C10H15ClN4O4 in P2_1; r2SCAN+rVV10; energy above the ground-state hull 354 meV atom⁻¹; cohesive energy Ec 4.46 eV atom⁻¹; crystallographic density Dx 1.64 g/cc
Cd2SnS4 in I-42m; DFT (PBEsol); ΘD (elastic) 195.5 K
Pb2CdBeTe4 in P3m1; DFT (LDA) (remark: doubtful: it includes the strain energy of another functional's geometry); E_f -0.12 eV atom⁻¹
MnCo4Ni8 in C2/m; DFT (r2SCAN); site-resolved magnetic moment (Mn) 3.43 μ_B
BaMn2O(PO4)2 in C2; r2SCAN+U and HSE06; single-crystal elastic constant C11 179 GPa; single-crystal elastic constant C12 56.8 GPa; single-crystal elastic constant C13 68.6 GPa; single-crystal elastic constant C22 105 GPa; single-crystal elastic constant C23 40.7 GPa; single-crystal elastic constant C33 63.4 GPa
Mg2NiIn3 in Cmcm; DFT (r2SCAN); average QTAIM atomic volume of Mg 7.5 Å3; average QTAIM atomic volume of Ni 23.1 Å3; average QTAIM atomic volume of In 30.3 Å3
Ni4ZnO8 in R-3m, neutral antisite zinc on the nickel sublattice (site 2 of 2), 26-atom cell; DFT (r2SCAN) (remark: not the ground state); average outward movement of the atoms coordinating the defect site 0.128 Å; max. displacement of host atoms 0.173 Å
Rb2Ni3S4 in Fmmm; DFT (r2SCAN); Pugh ratio (K/G) 2.29; speed of sound (longitudinal) 3.44 km/s; S-wave velocity VS 1.81 km/s; average speed of sound 2.02 km/s; Debye characteristic temperature 213 K; κph,min 0.49 W/mK
NaGaP in C2/m; hybrid DFT (HSE06); computed bandgap energy 1.03 eV
Sr3Zn4Ge2 in C2/m; DFT (r2SCAN); imaginary dielectric function ε2 (interband only) at 3 eV 7.8; imaginary dielectric function ε2 (interband only) at 5 eV 4.7
PtSnO4 in C2/m; r2SCAN+rVV10; monolayer electron affinity χ 5.19 eV; single-layer thickness (outermost atoms, center to center) 1.97 Å; centre-to-centre layer separation in the crystal 4.15 Å; closest interlayer contact distance 2.88 Å
In2BAs3 in P3m1, cadmium dopant on an indium site (site 4 of 4), 1 in 16; DFT (LDA) (remark: doubtful); total spin magnetic moment of the cell 0.000 μ_B; maximum site-projected spin moment 0.000 μ_B
HfN(100)/CaSO4(010); r2SCAN+rVV10 (remark: this method failed a lab check: work of separation); interfacial work of separation 0.799 J m⁻²
BeCN2 in I-4m2, at 600 K; DFT (r2SCAN); κ_lat 22 W/mK; isotopically pure κph 22 W/mK; lattice thermal conductivity at a grain size of 100 nm 18 W/mK; phonon thermal diffusivity 6.5 mm²/s; isochoric heat capacity Cv 3.43 MJ/(m³ K); mode-heat-capacity-weighted average anharmonic linewidth as a percentage of frequency 1.8
SrAu4Ga2Sn in R-3m; DFT (r2SCAN); density of states at the Fermi level with spin-orbit coupling 0.28 per eV per atom
InTaO4(110)/rhombohedral LaAlO3(11-20); r2SCAN+rVV10; interfacial work of separation 2.11 J m⁻²; shortest interatomic distance across the interface 1.91 Å; potential step due to the interface dipole -0.0576 eV